DFT results

Crystal  Symmetry  Case  Method  Remark  Result
Rb₂NaPaTe₄  P2/m  -  r2SCAN+rVV10  -  rms displacement of Rb along the a axis at 298 K 0.168 Å; RMS atomic displacement (Rb, b axis, 298 K) 0.157 Å; u_rms,∥c(Rb, 298 K) 0.146 Å; rms displacement of Na along the a axis at 298 K 0.153 Å; RMS atomic displacement (Na, b axis, 298 K) 0.173 Å; u_rms,∥c(Na, 298 K) 0.172 Å
Li₄AgI₅  R3m  -  PBEsol  -  Debye characteristic temperature from elastic data 118.1 K
K₃Y₁₅Sn₄Se₁₄  P1̄  -  r²SCAN  -  bulk modulus 56 GPa
Ba₂AuSi₂  C2/m  -  r²SCAN  -  formation energy per atom -0.6 eV atom⁻¹
BiSb₃S₆  Cm  -  PET-OMAD-S+D3(BJ) (machine-learned potential)  -  average volume per atom 23 Å³ per atom
barium sulfide  -  S diffusion via vacancies, rock-salt, +2 charge state  r²SCAN  not checked against measurements  energy barrier of the shortest elementary jump (4.54 Å) 1.52 eV
(010)-oriented monoclinic copper germanium sulfide surface  -  -  r²SCAN  -  specific surface energy 0.5 J/m2
RuTiAl  I4mm  under +6.75% shear between [110] and [001]  LDA (VWN)  -  calculated VBM–CBM gap 0.0 eV